Calculations on SrTa2O6 (strontium metatantalate) (Pbcn) with Boltzmann equation in the hybrid HSE06 yield an off-diagonal share of the lattice thermal conductivity at 300 K in an HSE06 BTE calculation of 12.01 %, a ratio of κ_L along the most conductive direction to that along the least conductive at 300 K (Boltzmann transport, HSE06) of 2.18, a lowest principal lattice thermal conductivity κ_lat at T = 300 K with the HSE06 hybrid functional of 2.36 W m⁻¹ K⁻¹, a mean relative phonon linewidth at 300 K (BTE, HSE06) of 1.93 % and a mean phonon thermal conductivity at 300 K from Boltzmann transport with the HSE06 hybrid functional of 3.39 W m⁻¹ K⁻¹. Calculations on As1 K1 Zn1 (P6_3/mmc) with Boltzmann equation in the hybrid HSE06 yield an off-diagonal share of the lattice thermal conductivity at 300 K in an HSE06 BTE calculation of 2.01 %, a ratio of κ_L along the most conductive direction to that along the least conductive at 300 K (Boltzmann transport, HSE06) of 3.34, a lattice thermal conductivity along the least conductive direction at 300 K (BTE, HSE06) of 1.32 W m⁻¹ K⁻¹, a mean relative phonon linewidth at 300 K (BTE, HSE06) of 2.22 % and a directionally averaged HSE06 κ_L at 300 K of 3.39 W m⁻¹ K⁻¹.